Calculated properties

According to PBE, Pt2SBr2 (P6222) has a magnetic moment of 0.00 μB per formula unit. At the LDA level, Ru2Al (P-3m1) (remark: not the ground state) shows a magnetic moment per formula unit of 0.88 μB. At the r²SCAN+rVV10 level, KSbO2 (C2/c) shows a magnetic moment per formula unit of 0.00 μB. According to PBE+U, Sr2MnCu2O5 (Cmmm) has a total magnetic moment of 0.00 μB per formula unit. At the PBE+D3 level, Yb2Ti2O7 (Fd-3m) shows a net moment per formula unit of 2.00 μB. At the r²SCAN+rVV10 level, KFe2TaSe4 (Cm) shows a total magnetic moment of 0.00 μB/formula unit. At the r²SCAN level, Y2Pt3Al9 (C2/c) shows a net moment of 0.98 μB/formula unit. According to r²SCAN, LiP2 (P2/m) has a net moment per formula unit of 0.00 μB. According to r²SCAN, Eu2RhAl4Ge2 (I4/mmm) has a net magnetic moment of 0.00 μB/formula unit. According to r²SCAN, K3PuO4 (Cmmm) has a magnetic moment per formula unit of 0.00 μB. At the r²SCAN level, Ru4ZnSi3 (R-3m) shows a net moment per formula unit of 0.00 μB. According to HSE06+D3, LuTeCl (Cmcm) has a total spin moment of 0.00 μB/formula unit. At the HSE06 level, CoPt2Ni (P2/m) (remark: another spin order may be lower) shows a total magnetization of 3.51 μB per formula unit. According to r²SCAN, Ru3Au5 (Cmmm) has a magnetic moment per formula unit of 0.00 μB. According to r²SCAN+rVV10, Mg2In2Se5 (P-3m1) has a total spin moment of 0.00 μB per formula unit. According to PBEsol, LaRhAsO (P4/nmm) has a net magnetic moment of 0.00 μB/formula unit.